DFT results

crystal, symmetry, functional, remark, result, experiment
GeSiTe glass (atomic ratio Ge:Si:Te = 26:14:60), -, r²SCAN+rVV10, a learned potential made the glass, density 4.911 g/cm³; Young's modulus of elasticity 20.987 GPa; average CN 2.783; average bond distance 2.623 Å; E_form 0.040 eV atom⁻¹, -
CdBe₂Se₃, No. 9, r²SCAN+rVV10, -, density 5.03 g/cm³; cohesive energy Ec 3.70 eV atom⁻¹, -
Ag₂CdGeS₄, No. 31, r²SCAN, -, density 4.77 g/cm³; E_hull (compound itself excluded from the hull) -10 meV/atom; cohesive energy Ec 3.24 eV atom⁻¹, "density = 4.8334 g/cm³ (orthorhombic, Pmn2_1, X-ray density)"
"Al–Ge–Zr–O glass (28.6 at.% Al, 7.6 at.% Ge, 1.9 at.% Zr and 61.9 at.% O)", -, r²SCAN+rVV10, a learned potential made the glass, density 3.684 g/cm³; Young's modulus of elasticity 130.799 GPa; mean number of nearest neighbours around a cation 4.696; average bond distance 1.830 Å; E_form -2.898 eV atom⁻¹, -